| crystal | space group | system | functional | remark | result |
|---|---|---|---|---|---|
| NdPt₂Ge₂ | I4/mmm, no. 139 | - | DFT-r2SCAN | - | interband ε2 at 0.5 eV 50; interband ε2 at 0.75 eV 42; interband ε2 at 1 eV 27; interband ε2 at 1.25 eV 17; interband ε2 at 1.5 eV 15; interband ε2 at 2 eV 8.3 |
| Hf2Ga2Al | Fdd2 | (100) surface, 11.6 Å film | r2SCAN+SOC | - | DOS within ~0.2 eV of EF 0.535 states/eV per atom |
| Cs3In2Br9 | P63/mmc | - | r2SCAN+rVV10 | - | dω/dP of the highest-frequency phonon 8.3 cm-1/GPa; Grüneisen parameter of the highest-frequency mode 0.59; lowest mode gamma of vibrations at 50 cm-1 or higher 0.4; B 15 GPa |
| film of AcH₂(111) on MgCl₂(0001) | - | - | r2SCAN+rVV10 | this method failed a lab check: work of separation | work of separation (WoS) 0.201 J/m^2 |
| RbCuWS₄ | P2₁/m, no. 11 | - | r2SCAN+rVV10 | - | magnitude of e²qQ/h at the Cu site 8.75 MHz; position of the highest-frequency peak in the copper NQR spectrum 4.43 MHz; Vzz at the W nucleus -7.31 ×10²¹ V/m²; EFG asymmetry parameter η at the W site 0.22 |
| Ca5LaGeSbN2 | Pmmm | - | DFT-HSE06 | - | calculated band gap 0.00 eV |
| Fe₄O₅ | Cmcm, no. 63 | double counting: fixed, bands: pbesol, kelvin: 600 | PBEsol+DMFT at 600 K with a fixed double counting | - | share of the density of states projected onto magnetic ions at the poorer gap edge in dynamical mean-field theory (0 if there is no gap or a wide band sets it) 0.00 % |
| P63/mmc Re(10-10) on P-6m2 WC(10-10) | - | - | r2SCAN+rVV10 | - | work of separation (WoS) 5.52 J/m^2; shortest distance across the interface 1.93 Å; contact potential difference Φ(Re) − Φ(WC) -0.661 eV |